Formula	Space group	Case	Functional	Result
YTe deposited on InAlAs₂(001)	-	-	r²SCAN	specific interfacial energy -0.28 J m-2
Ta₂P₃	P-6m2	-	HSE06	softest optical mode frequency at q = 0 (negative if unstable) 111.0 cm^-1
Ba₉Te₂Se	C2/m	-	PET-OMAD-S (machine-learned potential)	shear sound speed (polycrystalline) 1.203 km/s; Debye temperature from elastic constants 105.7 K
LaCu5	F-43m	-	r²SCAN	ε_1 at 633 nm -0.65; imaginary part of the relative permittivity at 633 nm 22
CeTh₂C₆	C2/c	-	r²SCAN	formation energy from the elements -0.36 eV atom⁻¹
Na₃PSe₃S	R3m	-	r²SCAN	CBM effective mass 0.58 m0
CaFe₂Si₂	I4/mmm	-	r²SCAN	magnetic moment 0.00 μ_B/atom
Sr₄AlRuO₈	Cmmm	-	r²SCAN	G-modulus 78.4 GPa; Young's modulus of elasticity 197 GPa; Poisson ratio 0.26; theoretical density 5.45 g/cc; hydrostatic bulk modulus 134 GPa; A_U 0.03
gamma-TeO₂	-	uniaxial [001] strain of +2%, laterally clamped	DSH+SOC	median optical transition energy 8.924 eV
BiO₂	C2/c	-	r²SCAN+rVV10	formation energy from the elements -1.18 eV atom⁻¹
PbFeO(BO₃)	Pnma	-	r²SCAN+U, Reuss's bound at 300 K	incompressibility 56 GPa
Y3Mg3RhCu2	P-62m	-	r²SCAN	lightness (L*) 80; CIE a* 4; b* 9; chroma C* 10